Calculated properties

- YGaAlN₃ in P3m1: PET-OMAD-S+D3(BJ) (machine-learned potential) cell volume V 154.3 Å³, number of formula units Z 2, volume per atom 12.86 Å³
- Mn₄Rh in I4/m: r²SCAN cell volume V 140.9 Å³, number of formula units Z 2
- Y2Zr2O7 in Fd-3m: GGA-PBEsol cell volume V (88 atoms) 1134 Å³, volume per atom 12.89 Å³
- SrAuGe₃ in I4mm: SevenNet-0 (machine-learned potential) cell volume V 224.7 Å³, number of atoms in the cell 10
- LiBa₃Bi₂ in I4/mmm: r²SCAN cell volume V (Z = 4) 932.9 Å³
- GaBN₂ in P3m1: HSE cell volume V 34.15 Å³, number of formula units Z 1
- Sr₂SeS in P4/mmm: PET-OMAD-S (machine-learned potential) cell volume V 112.9 Å³, number of atoms in the cell 4
- SnHfO3 in R-3: optB88-vdW cell volume V (hexagonal axes, Z = 6) 526.3 Å³